r2SCAN shifted to the HSE06 gap + SOC run on BaH2At [No. 69] finished: refractive index at long wavelengths = 2.03, electronic permittivity = 4.13, refractive index at 589 nm = 2.13, birefringence at long wavelengths = 0.059, birefringence at 589 nm = 0.054, Abbe number = 15
r2SCAN+rVV10 run on BaNd4Se6 [No. 63], neutral selenium vacancy defect (Vac_Se), Se-rich finished: defect formation energy = 4.20 eV
r2SCAN+rVV10 run on Zn2SnTe4 [No. 111], at 600 K finished: frequency below which heat is carried in 100 nm grains (50%) = 38 cm-1, frequency below which heat is carried in 100 nm grains (90%) = 70 cm-1
PBEsol run on La2ZrO5 [No. 62] finished: theoretical least direct gap = 4.11 eV
r²SCAN run on cesium zinc orthophosphate [No. 33] finished: electrons per atom (filled shells, O 2p) = 5.2, band centre from the valence band top (filled shells, O 2p) = -2.55 eV
PBEsol run on manganese monoboride(100) surface [No. 63], 8.7 Å film finished: work function = 4.60 eV
r2SCAN+rVV10 run on R-3 CaMgC2O6(21-34) on P42/mnm GeO2(110) finished: work of separation = 1.20 J/m², shortest distance across = 1.89 Å, interface dipole = -1.77 eV
r²SCAN run on Cr3AlB4 [No. 47] finished: mean phonon frequency (Cr) = 285 cm-1, mean phonon frequency (Al) = 317 cm-1, mean phonon frequency (B) = 652 cm-1
r2SCAN+rVV10 run on monoclinic ScAl3N4(010) [wurtzite (11-20)]/cubic GaAs(110) stack finished: work of separation = 1.08 J/m², shortest distance across = 1.91 Å, interface dipole = -1.31 eV
r²SCAN run on Ag2MgGeS4 [I-4] finished: energy of formation = -0.65 eV per atom
r²SCAN run on MnCo5Ge3 [P63/mcm] finished: shear modulus = 65 GPa, Young's modulus = 173 GPa
BLYP run on Ir7In [No. 225] finished: volume = 15.9 Å³ per atom
r²SCAN run on V4Ni [No. 69] finished: volume = 12.7 Å³ per atom
PET-MAD-S 1.6 (machine-learned potential) run on Cu3Ag [No. 139] finished: volume = 13.0 Å³ per atom
r²SCAN run on K2CuP2O7 [No. 113] finished: nearest neighbours (P–O) = 1.49 Å, nearest neighbours (Cu–O) = 1.93 Å, nearest neighbours (K–O) = 2.67 Å
r²SCAN run on Sc3N2 [R-3m] finished: elastic constant (C11) = 303 GPa, elastic constant (C12) = 68.7 GPa, elastic constant (C13) = 35.0 GPa, elastic constant (C33) = 238 GPa, elastic constant (C44) = 20.3 GPa, elastic constant (C14) = -8.6 GPa